First-principles data

Within r²SCAN+rVV10 with HSE06 band edges, iodine-site tellurium in monoclinic Ba3S4I2 [C2/c, No. 15] is found to have a unpaired electrons (charge +1) of 0.00, a unpaired electrons (charge 0) of 1 and a unpaired electrons (charge -1) of 0.00. Within BEEF-vdW, W2VMo [Fm-3m] (on the lattice of Nb2VMo) is found to have a lowest optical phonon at the zone centre (negative if imaginary) of 145.5 cm⁻¹.